When positive charge carriers (holes) in CaPtP in Pmc2$_{1}$ is calculated with HSE06 with spin–orbit coupling, the maximum power factor divided by relaxation time at 300 K is 2.1 ×10¹⁰ W/(m K² s), the maximum power factor divided by relaxation time at 600 K is 5.5 ×10¹⁰ W/(m K² s) and the maximum power factor divided by relaxation time at 900 K is 9.5 ×10¹⁰ W/(m K² s).
We ran r2SCAN on Nb$_{4}$V$_{2}$Ga$_{3}$N$_{3}$ in C2/c and found that its density of states at the Fermi energy is 0.42 per eV per atom.
When Si–Y–O–N glass (23.5 at.% Si, 13.8 at.% Y, 52.7 at.% O and 10 at.% N) is calculated with HSE06 (remark: a learned potential made the glass), the theoretical band gap E$_{g}$ including band-tail states is 4.850 eV.
We ran r2SCAN on Cd$_{6}$SnO$_{8}$ in Fm$\bar{3}$m and found that its electron effective mass for density of states calculations is 0.19 m_0, its N$_{c}$ at 300 K is 2.1e+18 per cm³, its energy separation to the next conduction band is 4.17 eV, its hole effective mass is 1.1 m_0, its m$_{h}$* (DOS) is 3.2 m_0 and its valence band effective density of states N$_{v}$ at 300 K is 1.5e+20 per cm³.